First-principles data

1. tetragonal Bi2Na4Te in I4/mmm: optB86b-vdW unit-cell volume 416.6 Å³, number of atoms in the cell 14
2. cubic Ni2Fe in Fd-3m: DFT-LDA unit-cell volume (24 atoms) 258.2 Å³, volume per atom 10.76 Å³